First-principles data

Q: What does HSE06 + spin-orbit coupling give for hole carriers in ordered ZnTe0.25Se0.75 (R3m)?
A: The highest power factor over relaxation time (300 K) is 3.9 ×10¹⁰ W/(m K² s), the highest power factor over relaxation time (600 K) is 6.9 ×10¹⁰ W/(m K² s) and the highest power factor over relaxation time (900 K) is 9.5 ×10¹⁰ W/(m K² s).

Task: estimate the r2SCAN + spin-orbit coupling result for holes in Mg2WO5 (Cmcm).
Answer: highest power factor over relaxation time (600 K) 21 ×10¹⁰ W/(m K² s) and highest power factor over relaxation time (900 K) 31 ×10¹⁰ W/(m K² s)

Q: What does HSE06 + spin-orbit coupling give for hole carriers in La3SbS6 (Cmc21)?
A: The highest power factor over relaxation time (300 K) is 9.0 ×10¹⁰ W/(m K² s), the highest power factor over relaxation time (600 K) is 11 ×10¹⁰ W/(m K² s) and the highest power factor over relaxation time (900 K) is 12 ×10¹⁰ W/(m K² s).

Q: What does HSE06 + spin-orbit coupling give for electrons in pyrochlore La2Ti2O7 (Fd-3m)?
A: The highest power factor over relaxation time (300 K) is 10 ×10¹⁰ W/(m K² s), the highest power factor over relaxation time (600 K) is 29 ×10¹⁰ W/(m K² s) and the highest power factor over relaxation time (900 K) is 39 ×10¹⁰ W/(m K² s).

Task: estimate the r2SCAN + spin-orbit coupling result for electrons in YbAuSb (P63mc) (remark: The undoped crystal's own electrons and holes change the coefficient by 10 μV/K or more up to 10²¹ per cm³ at 300 K, up to 10²¹ at 600 K and up to 10²¹ at 900 K, and the second set's often at heavier doping and lower temperature too. Those values hang on the overlap, and on giving electrons and holes the same relaxation time. r2SCAN can close a real gap).
Answer: highest power factor over relaxation time (with a coefficient of at least 100 microvolt per K, 600 K) 57 ×10¹⁰ W/(m K² s)

Q: What does r2SCAN + spin-orbit coupling give for conduction-band electrons in Ga4Y2Sr6O15 (C2)?
A: The highest power factor over relaxation time (300 K) is 2.7 ×10¹⁰ W/(m K² s), the highest power factor over relaxation time (600 K) is 7.3 ×10¹⁰ W/(m K² s) and the highest power factor over relaxation time (900 K) is 13 ×10¹⁰ W/(m K² s).

Task: estimate the r2SCAN + spin-orbit coupling result for conduction-band electrons in NH4BAsO4F (Cc).
Answer: highest power factor over relaxation time (300 K) 3.3 ×10¹⁰ W/(m K² s), highest power factor over relaxation time (600 K) 9.0 ×10¹⁰ W/(m K² s) and highest power factor over relaxation time (900 K) 15 ×10¹⁰ W/(m K² s)

Q: What does r2SCAN + spin-orbit coupling give for holes in KGaH4 (Pnma)?
A: The highest power factor over relaxation time (300 K) is 17 ×10¹⁰ W/(m K² s), the highest power factor over relaxation time (600 K) is 33 ×10¹⁰ W/(m K² s) and the highest power factor over relaxation time (900 K) is 39 ×10¹⁰ W/(m K² s).